Computed values

With r²SCAN, we obtain for cubic zinc(II) sulfate (space group F-43m, No. 216) a cell volume V (Z = 4) of 471.8 Å³.
With r²SCAN, we obtain for monoclinic Ag3Sc(AsO4)2 (space group C2/m, No. 12) a cell volume V of 373.8 Å³ and a number of atoms in the cell of 28.
With HSE06, we obtain for cubic Cu3IrAl8 (space group Pm-3m, No. 221) a cell volume V (12 atoms) of 195.2 Å³.
With r²SCAN, we obtain for tetragonal Ta4MoReN4 (space group P4/mmm, No. 123) a cell volume V (10 atoms) of 116.0 Å³ and a volume per atom of 11.60 Å³.
Calculations on rhombohedral diantimony tritelluride with r2SCAN-L yield a cell volume V (hexagonal axes, 15 atoms) of 520.1 Å³.
Calculations on tetragonal niobium(III) nitride (space group I41md, No. 109) with PBEsol yield a cell volume V (Z = 4) of 85.20 Å³.
Calculations on Y8ZnTe4Se3 (space group R-3m) with r2SCAN+rVV10 yield a cell volume V (hexagonal axes) of 1275 Å³ and a number of atoms in the cell of 48.
Calculations on CdHgZn6Se8 (space group P3m1) with PBEsol yield a cell volume V of 380.6 Å³ and a number of formula units Z of 1.
Calculations on monoclinic AgAlSe2O8 (space group C2/m, No. 12) with HSE06 yield a cell volume V (24 atoms) of 332.0 Å³.
With PBEsol, we obtain for cubic NaHgH3 (space group Pm-3m, No. 221) a cell volume V of 61.07 Å³, a number of formula units Z of 1 and a volume per atom of 12.21 Å³.
Calculations on trigonal Al4Te2SeS (space group P3m1, No. 156) with PET-MAD-S 1.6+D3(BJ) (machine-learned potential) yield a cell volume V (8 atoms) of 217.1 Å³ and a volume per atom of 27.14 Å³.
With r²SCAN, we obtain for Zr3PbC2 (space group P63/mmc) a cell volume V (Z = 2) of 201.4 Å³.
With PBEsol, we obtain for tetragonal HfTaC2 (space group P4/mmm, No. 123) a cell volume V (4 atoms) of 46.05 Å³.
With r²SCAN, we obtain for La2CuAu3Sn4 (space group P-4m2) a cell volume V of 238.4 Å³ and a number of formula units Z of 1.
With r²SCAN, we obtain for trigonal Mg3Cd2ZnTe6 (space group P3m1, No. 156) a cell volume V of 401.1 Å³ and a number of atoms in the cell of 12.
Calculations on tetragonal Zr8Fe3Ge (space group P422, No. 89) with PET-OMat-S (machine-learned potential) (remark: doubtful: it relaxed to a cell whose proportions differ from the given one's by over 8%) yield a cell volume V of 230.2 Å³ and a number of atoms in the cell of 12.
Calculations on monoclinic Sr2ZrTiO6 (space group P21/c, No. 14) with r²SCAN yield a cell volume V of 258.2 Å³ and a number of atoms in the cell of 20.
With r²SCAN, we obtain for NbCo2Ge (space group Fm-3m) a cell volume V (Z = 4) of 209.3 Å³.
Calculations on orthorhombic Cu4ZnO3 (space group Pmmm, No. 47) with r²SCAN yield a cell volume V of 359.4 Å³, a number of atoms in the cell of 32 and a volume per atom of 11.23 Å³.
With r²SCAN, we obtain for Ca2ScIrO6 (space group C2/m) a cell volume V (Z = 2) of 239.8 Å³.
Calculations on cubic Ba2RuBiO6 (space group Fm-3m, No. 225) with MACE-MPA-0 (machine-learned potential) (remark: not the ground state) yield a cell volume V of 634.1 Å³ and a number of formula units Z of 4.
Calculations on rhombohedral Au9In3BiSb2 (space group R3, No. 146) with PBEsol yield a cell volume V (hexagonal axes) of 985.2 Å³ and a number of atoms in the cell of 45.
Calculations on orthorhombic Zn2CrGe2 (space group Imm2, No. 44) with PET-OMat-S (machine-learned potential) yield a cell volume V of 180.3 Å³ and a number of atoms in the cell of 10.
Calculations on orthorhombic PdGa2 (space group Cmce, No. 64) with r²SCAN yield a cell volume V (Z = 8) of 402.7 Å³.